First-principles data

| Compound | Space group | System | Functional | Remark | Result |
|---|---|---|---|---|---|
| chalcopyrite Sb<sub>2</sub>SnZn | - | - | r2SCAN+rVV10 shifted to the HSE06 gap | - | refractive index at 589 nm (across c) 4.08; refractive index at 589 nm (along c) 3.75 |
| GaN<sub>2</sub>Y<sub>3</sub> | P6<sub>3</sub>/mmc, No. 194 | - | r2SCAN+rVV10 | - | shear modulus 75 GPa; Young's modulus 185 GPa |
| LiScSe<sub>2</sub> | R-3m, No. 166 | - | PET-OMAD-S (machine-learned potential) | - | lowest optical phonon at the zone centre (negative if imaginary) 126.2 cm⁻¹; mean lattice thermal conductivity at 300 K 3.537 W/(m K); lattice thermal conductivity across the c axis at 300 K 4.391 W/(m K); lattice thermal conductivity along the c axis at 300 K 1.831 W/(m K); mean lattice thermal conductivity at 300 K with a single isotope of each element 3.608 W/(m K) |
| Nb<sub>4</sub>Sb<sub>2</sub>VZn | I4/mcm, No. 140 | (101) surface | r2SCAN meta-GGA | - | work function 4.02 eV |
| Ga<sub>2</sub>In<sub>2</sub>SSe<sub>3</sub> | P1, No. 1 | neutral missing Se atom (V<sub>Se</sub>) (site 4 of 6), periodic cell with 32 atoms | r2SCAN+D3(BJ) | - | mean outward shift of the defect site's first shell of neighbours -0.131 Å; largest shift of a host atom 0.424 Å |
| Br<sub>6</sub>MgSbTl | P-31c, No. 163 | - | GGA-PBEsol | doubtful | mean electron mass 0.67 m_e |
| TiW7 | Im-3m | - | r2SCAN meta-GGA | - | elastic constant (C11) 504 GPa; elastic constant (C12) 190 GPa; elastic constant (C44) 119 GPa |
| Ni<sub>2</sub>PtRu | P4/mmm, No. 123 | - | r2SCAN meta-GGA | - | colour CIELAB (L*) 90; colour CIELAB (a*) 2; colour CIELAB (b*) 2; colour CIELAB (C*) 2 |
| Y3Mg3Cu2Au | P-62m | - | r2SCAN meta-GGA | - | shear modulus 22.7 GPa; Young's modulus 61.1 GPa; Poisson ratio 0.35; density 5.60 g/cm³; hydrostatic bulk modulus 66.8 GPa; universal anisotropy index 1.1 |
| IMnTe | Pmmn, No. 59 | - | r2SCAN+rVV10 | - | magnetisation 0.52 T; spin polarisation at Fermi level 100 % |
| IrPtZn<sub>2</sub> | P4/mmm, No. 123 | - | r2SCAN meta-GGA | - | interband ε2 (3 eV) 13; interband ε2 (5 eV) 5.4 |
| defect chalcopyrite In<sub>2</sub>Te<sub>4</sub>Zn | - | - | r2SCAN+rVV10 | - | gap slope with pressure 54.2 meV/GPa; calculated gap slope with log volume -1.71 eV; calculated least direct gap slope with log volume -1.71 eV; hydrostatic bulk modulus 31.5 GPa |